{"formula": "Ho2TeS2", "sg": "P-3m1", "xc": "r²SCAN", "remark": "4f moments left out", "magnetic moment per formula unit [μB]": 0.00}
{"formula": "CuCoAgW", "sg": "F-43m", "xc": "r²SCAN", "remark": "doubtful; another spin order may be lower", "magnetic moment per formula unit [μB]": 1.45}
{"formula": "Li2Si3B2O10", "sg": "Fdd2", "xc": "r²SCAN", "magnetic moment per formula unit [μB]": 0.00}
{"formula": "MnAgCuSiTe4", "sg": "I-4", "xc": "HISS", "remark": "another spin order may be lower", "magnetic moment per formula unit [μB]": 5.00}
{"formula": "AgTlF6", "sg": "P-1", "xc": "r²SCAN", "magnetic moment per formula unit [μB]": 0.00}
{"formula": "Al2Co3Si3O12", "sg": "Ia-3d", "xc": "r2SCAN+D4", "remark": "in its own antiferromagnetic order", "magnetic moment per formula unit [μB]": 0.00}
{"formula": "GaZnCuSrS4", "sg": "I-4", "xc": "r²SCAN", "magnetic moment per formula unit [μB]": 0.00}
{"formula": "PbBiO(AsO4)", "sg": "P-1", "xc": "r²SCAN", "magnetic moment per formula unit [μB]": 0.00}
{"formula": "PbPtCoU2", "sg": "Pmc21", "xc": "GGA-PBEsol", "remark": "another spin order may be lower", "magnetic moment per formula unit [μB]": 2.55}
{"formula": "NiFe2B", "sg": "Pnma", "xc": "r²SCAN", "magnetic moment per formula unit [μB]": 5.2}
{"formula": "NiAgRh6", "sg": "P-6m2", "xc": "revTPSS", "remark": "another spin order may be lower", "magnetic moment per formula unit [μB]": 4.03}
{"formula": "TiSi2N4", "sg": "C2/m", "xc": "r²SCAN", "magnetic moment per formula unit [μB]": 0.00}
{"formula": "monoclinic FeLiBO3", "sg": "C2/c", "xc": "r2SCAN+U", "remark": "the magnetic order is undecided", "magnetic moment per formula unit [μB]": 4.00}
{"formula": "CrSeI", "sg": "P42/mmc", "xc": "r2SCAN+rVV10", "magnetic moment per formula unit [μB]": 3.0}
{"formula": "Pa2GeAsTe2", "sg": "P42/mmc", "xc": "r²SCAN", "magnetic moment per formula unit [μB]": 0.00}
{"formula": "SrCa3Zr4O12", "sg": "R3", "xc": "r²SCAN", "magnetic moment per formula unit [μB]": 0.00}
{"formula": "V7NaO12", "sg": "R-3", "xc": "r²SCAN", "remark": "another spin order may be lower", "magnetic moment per formula unit [μB]": 12.0}
{"formula": "Cu5Zn2O7", "sg": "C2/m", "xc": "WC", "magnetic moment per formula unit [μB]": 0.20}
{"formula": "Sn2VNbO8", "sg": "Immm", "xc": "DFT-LDA", "remark": "another spin order may be lower", "magnetic moment per formula unit [μB]": 1.90}
{"formula": "Ta2CrZn2O8", "sg": "C2/c", "xc": "r2SCAN+U", "magnetic moment per formula unit [μB]": 0.00}
{"formula": "VRuSi", "sg": "Ima2", "xc": "GGA-PBE", "remark": "other calculations of this phase find no net moment", "magnetic moment per formula unit [μB]": 0.68}
{"formula": "Zn2PdMg", "sg": "I4/mmm", "xc": "r2SCAN+rVV10", "magnetic moment per formula unit [μB]": 0.00}
{"formula": "PtFe", "sg": "R-3m", "xc": "SCAN+rVV10", "magnetic moment per formula unit [μB]": 3.29}
{"formula": "CdMn", "sg": "Pm-3m", "xc": "PW91", "magnetic moment per formula unit [μB]": 0.00}